Calculated properties

Crystal, Space group, System, Theory, Result
Na2Cu5Si4O14, No. 2, -, r2SCAN+U, site magnetic moment (max.) 0.72 μ_B; saturation magnetization 0.00 T; ferromagnetic stabilization energy relative to the lowest competing magnetic order -7 meV per magnetic atom
Cs2Cu2TiSe4, No. 132, -, r2SCAN+rVV10, calculated electronic band gap 1.5 eV
CaRhPdP2, No. 119, -, r²SCAN, 400–700 nm absorption cross section per volume of a sphere in water in the small-particle limit 18 μm²/μm³; 700–1350 nm absorption cross section per volume of a sphere in water in the small-particle limit 5.4 μm²/μm³
Ba3In2WO9, No. 164, -, HSE06+BSE, binding energy E_bind of the lowest momentum-direct exciton 0.510 eV; BSE refractive index at 589 nm 2.167
TaCo2Cu, No. 123, -, r²SCAN, ε2^inter(0.5 eV) 21; ε2^inter(0.75 eV) 29; ε2^inter(1 eV) 36; ε2^inter(1.25 eV) 45; ε2^inter(1.5 eV) 42; ε2^inter(2 eV) 36
Co3MnO8, No. 166, at 300 K, r2SCAN+U+rVV10, size of cubic forces relative to harmonic forces in per cent for classical thermal motion 12; four-phonon share of heat-carrying phonon scattering in per cent 4; percent of lattice heat conduction due to interband phonon tunneling 1
Cs2BaCl4, No. 55, -, r2SCAN+rVV10, calculated lowest direct bandgap 5.41 eV
Na2Sc2RuO6, No. 12, -, r2SCAN shifted to the HSE06 gap, "n (λ = 589 nm, E nearly ⊥ ab) 1.90; index of refraction at 589 nm along a principal axis tilted 5° from a 2.11; refractive index at 589 nm in a direction 5° from the b axis 2.24"
RbTl2USe4, P2/m, -, r2SCAN+rVV10, V/N 32 Å3/atom
Ba2BiZrO6 (010) surface, No. 2, half a plane of Bi termination above O, r²SCAN, average surface stress (fxx + fyy)/2 (positive in tension) 1.0 N/m
Hf4FeN2, No. 63, "neutral N vacancy defect, N-rich", r²SCAN, defect formation enthalpy ΔHf 4.2 eV
RbB2AsO6, R-3, (0001) surface, r²SCAN, surface IP 4.0 eV
Ca2(BO3)Cl, P21/c, -, r²SCAN, static dielectric constant κ 7
TiV3Al2C2, No. 156, -, r²SCAN, unscreened Drude plasma energy 3.25 eV; lowest principal unscreened plasma frequency 1.80 eV; lowest plasmon frequency 18.36 eV; fraction of incident sunlight absorbed by an opaque specimen 48 %; fraction of daylight transmitted by a 10-nm-thick film 26 %; width of the hyperbolic frequency range 0.00 eV
BiP4O12, No. 15, -, r2SCAN shifted to the HSE06 gap, calculated offset of the absorption onset above the band gap 0.54 eV; photon energy at which the direct absorption coefficient reaches 10 μm⁻¹ 1.57 eV; α_dir(589 nm) 22 per μm; photovoltaic efficiency limit of a 0.5 μm film from direct optical transitions 14.8 %
Sr2ScGaS5, No. 36, at 300 K, r²SCAN, lattice thermal conductivity κL in the a direction 4.5 W/mK; lattice thermal conductivity κl in the b direction 1.4 W/mK; c-axis phonon thermal conductivity kph 1.8 W/mK
HfW2–6H-SiC(0001) interface, -, -, r²SCAN, interface energy E_int 0.63 J/m2
Sr4PdTi3O12, No. 2, -, r2SCAN shifted to the HSE06 gap, calculated offset of the absorption onset above the band gap 0.34 eV; photon energy at which the direct absorption coefficient reaches 10 μm⁻¹ 3.07 eV; α_dir(589 nm) 0.00 per μm; photovoltaic efficiency limit of a 0.5 μm film from direct optical transitions 9.9 %
Ag2CuAsSe4, No. 82, -, HSE06+D3, V/N 23 Å3/atom
MgSnIn4Se8, R3m, "neutral Mg-on-In antisite (4-fold site), 28-atom cell", rev-vdW-DF2, density of states within about 0.4 eV of the Fermi energy 0.198 states/eV per atom
Ni8Pt6Zn, No. 2, -, r²SCAN, Ni-site μ_spin magnitude (incl. SOC) 0.84 μ_B; Pt-site μ_spin magnitude (incl. SOC) 0.32 μ_B; net spin magnetic moment including spin–orbit interaction 8.03 μB per formula unit
B20 NiSi, -, "Li at the Ni position, 1 in 16", r²SCAN, ΔE_sub 1.1 eV
KBa2PaSe5, No. 71, -, HSE06, calculated lowest direct bandgap 2.09 eV; calculated band gap with SOC 1.83 eV; calculated min. direct gap (incl. SOC) 1.92 eV
PbGeO3/LaAlxLu1−xO3 (x = 0.75) grown on PbGeO3(001), -, -, a dielectric-dependent hybrid+SOC, calculated Eg(PbGeO3) 0.824 eV; calculated Eg(LaAl0.75Lu0.25O3) 5.604 eV